| crystal | symmetry | method | result |
|---|---|---|---|
| Sr2TiSnO6 | P4/mmm, No. 123 | DFT-PBEsol | unit cell volume (10 atoms) 126.1 Å³; volume per atom 12.61 Å³ |
| LiTaNb2N4 | Pnn2, No. 34 | DFT-r2SCAN | unit cell volume 485.8 Å³; number of atoms in the cell 48; volume per atom 10.12 Å³ |
| Pd4GeSi3 | Pm, No. 6 | DFT-PBEsol | unit cell volume (8 atoms) 121.0 Å³ |
| Zr2SnC MAX phase | P63/mmc | DFT-r2SCAN | unit cell volume (8 atoms) 144.6 Å³ |
| CoCu5 | P2/m | MACE-MPA-0 (machine-learned potential) | unit cell volume 70.98 Å³; number of atoms in the cell 6; volume per atom 11.83 Å³ |
| fluorite-type LuH2 | Fm-3m, No. 225 | DFT-r2SCAN | unit cell volume 124.5 Å³; number of formula units Z 4; volume per atom 10.37 Å³ |
| Ca2Ag2ZnNi7 | Pm, No. 6 | DFT-HSE06 | unit cell volume 172.1 Å³; number of formula units Z 1 |
| ScZrZn | P4/nmm, No. 129 | DFT-PBEsol | unit cell volume 118.9 Å³; number of formula units Z 2; volume per atom 19.81 Å³ |
| WC-type NbN | - | PET-OMAD-S (machine-learned potential) | unit cell volume 21.34 Å³; number of formula units Z 1 |
| Cs2KI3 | P-3m1, No. 164 | r²SCAN+D3(BJ)+SOC | unit cell volume (6 atoms) 313.8 Å³ |
| Fe5Ir3 | Cmmm | OFR2 | unit cell volume 202.2 Å³; number of formula units Z 2 |
| CrOBr | Pmmn, No. 59 | DFT-PBE | unit cell volume (Z = 2) 119.8 Å³; volume per atom 19.96 Å³ |